titanium tungsten oxide Ti4W6O25 (Cmcm) by r2SCAN+U -> magnetic moment 0.00 μB per formula unit
CsTl3Mo2O8 (P-3m1) by r2SCAN+rVV10 -> magnetic moment 0.00 μB per formula unit
thallium titanium oxide Tl2TiO5 (Pnma) by HSE06+D3 -> magnetic moment 0.00 μB per formula unit
Fe2P2O7 (C2/m) by HSE06 hybrid DFT (remark: other calculations of this phase find no net moment) -> magnetic moment 8.00 μB per formula unit
VRhAl (P-62m) by DFT (PBE) -> magnetic moment 0.00 μB per formula unit
uranium nitride U11N9 (C2/m) by r2SCAN meta-GGA -> magnetic moment 0.00 μB per formula unit
potassium tin arsenide KSnAs (P-3m1) by r2SCAN+rVV10 -> magnetic moment 0.00 μB per formula unit
Be3Mn4Si3O12S (P-43n) by optB86b-vdW (remark: in its own antiferromagnetic order) -> magnetic moment 0.00 μB per formula unit
hollandite KCr4O8 by DFT (PBEsol) -> magnetic moment 9.00 μB per formula unit
MnFeCo3Ni3 (C2/m) by DFT-LDA (remark: another spin order may be lower) -> magnetic moment 9.94 μB per formula unit
garnet-type Co3Al2Si3O12 by HSE06+D3 (remark: D3 may have made this false; in its own antiferromagnetic order) -> magnetic moment 0.00 μB per formula unit
intermetallic LaRuAl (P4/nmm) by r2SCAN meta-GGA -> magnetic moment 0.00 μB per formula unit
Co2AgCu2 (R-3m) by DFT (PBE) (remark: another spin order may be lower) -> magnetic moment 3.33 μB per formula unit
barium magnesium telluride BaMg3Te4 (I-42m) by r2SCAN meta-GGA -> magnetic moment 0.00 μB per formula unit
Ca15PbGe16O48 (Cm) by r2SCANh -> magnetic moment 0.00 μB per formula unit
intermetallic ScFe4Ga4Al4 (I4/mmm) by r2SCAN meta-GGA -> magnetic moment 7.39 μB per formula unit
Fr2AgAmCl6 (Fm-3m) by r2SCAN+rVV10 -> magnetic moment 0.00 μB per formula unit
copper molybdenum bromide Cu2MoBr6 (R-3) by r2SCAN+rVV10 -> magnetic moment 2.00 μB per formula unit
calcium vanadium oxide CaV4O9 (P4/n) by r2SCAN+U -> magnetic moment 0.00 μB per formula unit
CdGa4As4S (Cm) by r2SCAN+rVV10 -> magnetic moment 0.00 μB per formula unit
Cu3(PO4)2 (P-1) by r2SCAN+U -> magnetic moment 0.00 μB per formula unit
manganese ruthenium antimonide MnRu2Sb (R-3m) by rev-vdW-DF2 -> magnetic moment 0.00 μB per formula unit
K3TlSnO2F4 (Aea2) by r2SCAN+rVV10 -> magnetic moment 0.00 μB per formula unit
yttrium niobium oxide YNb3O6 (P-62m) by r2SCAN meta-GGA -> magnetic moment 0.00 μB per formula unit